Computed values

With DFT (PBEsol), we obtain for GaCuTeSe (Cc, no. 9) a cell volume V (16 atoms) of 384.9 Å³.

With DFT (r2SCAN), we obtain for Ca2NiRhN2 (Pmmm) a cell volume V (6 atoms) of 92.70 Å³.

Calculations on W₃Ge₄ (I4/mmm, no. 139) with PET-OMAD-S (machine-learned potential) yield a cell volume V of 209.5 Å³ and a number of atoms in the cell of 14.

Calculations on Ti₇ZrCa₃₂N₃₂ (P1, no. 1) with r²SCANh yield a cell volume V of 1137 Å³ and a number of atoms in the cell of 72.

Calculations on TiCs₂Cl₄Br₂ (C2/m, no. 12) with vdW-DF2 yield a cell volume V of 587.3 Å³ and a number of atoms in the cell of 18.

With DFT (r2SCAN), we obtain for Hf3O5 (P-1) a cell volume V (48 atoms) of 589.9 Å³.

With DFT (r2SCAN), we obtain for ZrGeO4 (I41/a) a cell volume V of 251.5 Å³ and a number of formula units Z of 4.

Calculations on V₂ZnCaO₇ (C2, no. 5) with r²SCAN+D3(BJ)-ATM yield a cell volume V of 286.2 Å³ and a number of formula units Z of 2.